Formula  Symmetry  Theory  Result
Ag2LaMg4  P42/mnm, tetragonal  r2SCAN  free-carrier plasma energy without interband screening 3.71 eV; unscreened plasma energy (minimum over polarisation directions) 3.34 eV; lowest plasmon energy 10.76 eV; plasmonic FOM (−Re ε/Im ε) at 633 nm 0.75; total solar absorptance of an opaque surface 30 %; fraction of daylight transmitted by a 10-nm-thick film 26 %
In8Mg  I4/mmm, tetragonal  r2SCAN  free-carrier plasma energy without interband screening 7.92 eV; lowest plasmon energy 11.39 eV; plasmonic FOM (−Re ε/Im ε) at 633 nm 2.7; total solar absorptance of an opaque surface 9 %; fraction of daylight transmitted by a 10-nm-thick film 14 %; width of the hyperbolic frequency range 0.00 eV
Fe2NbSc  Fm-3m, cubic  r2SCAN  free-carrier plasma energy without interband screening 3.33 eV; lowest plasmon energy 11.15 eV; total solar absorptance of an opaque surface 40 %; fraction of daylight transmitted by a 10-nm-thick film 18 %; mean interband ε″ (800–2500 nm) 44
Sr2Au4In2Al  I4/mmm  r2SCAN  free-carrier plasma energy without interband screening 6.16 eV; unscreened plasma energy (minimum over polarisation directions) 5.89 eV; lowest plasmon energy 10.96 eV; plasmonic FOM (−Re ε/Im ε) at 633 nm 1.1; total solar absorptance of an opaque surface 27 %; fraction of daylight transmitted by a 10-nm-thick film 37 %
CaYZn10  Pmmm  r2SCAN  free-carrier plasma energy without interband screening 5.26 eV; unscreened plasma energy (minimum over polarisation directions) 4.39 eV; lowest plasmon energy 11.55 eV; total solar absorptance of an opaque surface 37 %; fraction of daylight transmitted by a 10-nm-thick film 19 %; width of the hyperbolic frequency range 0.00 eV
CoNi  Pnma, orthorhombic  r2SCAN  free-carrier plasma energy without interband screening 6.79 eV; unscreened plasma energy (minimum over polarisation directions) 6.70 eV; plasmonic FOM (−Re ε/Im ε) at 633 nm 0.51; total solar absorptance of an opaque surface 29 %; fraction of daylight transmitted by a 10-nm-thick film 15 %; width of the hyperbolic frequency range 0.00 eV
As5Ca2Ni6  I4/mmm, tetragonal  r2SCAN  free-carrier plasma energy without interband screening 3.99 eV; unscreened plasma energy (minimum over polarisation directions) 2.98 eV; lowest plasmon energy 17.48 eV; plasmonic FOM (−Re ε/Im ε) at 633 nm 0.09; total solar absorptance of an opaque surface 44 %; fraction of daylight transmitted by a 10-nm-thick film 37 %
BiC2Nb4Sn  P-6m2, hexagonal  r2SCAN  free-carrier plasma energy without interband screening 4.98 eV; unscreened plasma energy (minimum over polarisation directions) 3.89 eV; lowest plasmon energy 18.49 eV; plasmonic FOM (−Re ε/Im ε) at 633 nm 0.15; total solar absorptance of an opaque surface 40 %; fraction of daylight transmitted by a 10-nm-thick film 24 %